Q: What does r²SCAN + spin-orbit coupling give for Cu2Ni15Ca2 (R-3m, rhombohedral)?
A: The magnetic hardness parameter κ is 2.06, the theoretical maximum energy product is 36 kJ/m³ and the magnetic polarization J (spin only) is 0.43 T.

Task: estimate the r²SCAN + spin-orbit coupling result for Cr5Fe (Cmmm).
Answer: magnetic hardness parameter κ 0.66, theoretical maximum energy product 20 kJ/m³ and magnetic polarization J (spin only) 0.31 T